r²SCAN run on SrMnIrSi2 [I-4m2] finished: C11 = 176 GPa, C12 = 28.9 GPa, C13 = 58.2 GPa, C33 = 130 GPa, C44 = 88.9 GPa, C66 = 75.2 GPa
r²SCAN run on damiaoite (In2Pt), (110) facet, In2Pt termination above In2Pt finished: surface energy γ = 0.97 J m⁻²
r²SCAN run on Rh3TmC [#221], (111) facet, half a plane of C termination above TmRh3 finished: direction-averaged surface stress (tensile positive) = 1.9 N/m
r²SCAN run on wurtzstannite copper zinc tin sulphide finished: C44 = 27.3 GPa, C55 = 25.3 GPa, C66 = 29.3 GPa
r²SCAN run on CuYLaSi3 [#69], (111) facet, CuSi termination above LaY finished: Cu surface-atom displacement along the outward normal, referenced to the slab center = -0.31 Å, Si surface-atom displacement along the outward normal, referenced to the slab center = -0.02 Å
r²SCAN+rVV10 run on C9H4Ag2N2O3 [#15] finished: mean Bader basin volume V_Bader of Ag = 19.1 Å³, mean Bader basin volume V_Bader of C = 11.2 Å³, mean Bader basin volume V_Bader of O = 15.6 Å³, mean Bader basin volume V_Bader of N = 13.5 Å³, mean Bader basin volume V_Bader of H = 6.1 Å³
r²SCAN+rVV10 run on Mg5O9H8 [#164] finished: mean Bader basin volume V_Bader of Mg = 4.6 Å³, mean Bader basin volume V_Bader of O = 15.2 Å³, mean Bader basin volume V_Bader of H = 2.1 Å³
r²SCAN run on Fe2Ca2C3 [#12] finished: density of states at the Fermi level = 0.31 per eV per atom
r²SCAN run on Pt4ZnS5 [#119] finished: B_0 = 126 GPa
r²SCAN with spin–orbit coupling run on lanthanum zirconium oxide (La2Zr2O7) [#36], p-type transport (remark: The holes are so heavy that they may hop rather than move in bands, which the calculation assumes) finished: Seebeck coefficient S at T = 300 K and doping concentration 1e+18 cm⁻³ = 741 μV K⁻¹, Seebeck coefficient S at T = 300 K and doping concentration 1e+19 cm⁻³ = 543 μV K⁻¹, Seebeck coefficient S at T = 300 K and doping concentration 1e+20 cm⁻³ = 346 μV K⁻¹, Seebeck coefficient S at T = 300 K and doping concentration 1e+21 cm⁻³ = 159 μV K⁻¹
r²SCAN run on WZn3N4 [#121] (remark: signs depend on the cell's orientation) finished: Pockels coefficient r41 = 2.83 pm/V, Pockels coefficient r63 = 2.67 pm/V
r²SCAN run on Ta3La2Si4 [#14] finished: plasma energy ħω_p = 2.25 eV, √⟨v_F²⟩ = 2.68 ×10⁵ m/s, ρ·λ = 28.3 ×10⁻¹⁶ Ω m², plasma frequency along the direction where it is lowest = 1.87 eV, ω_p,max = 2.46 eV, resistivity scaling figure of merit ρλ for the best axis = 23.9 ×10⁻¹⁶ Ω m²